v2-sregTM run on cerium platinum boride CePt3B (space group Pm-3m) (remark: another spin order may be lower) finished: net moment = 0.68 μB/formula unit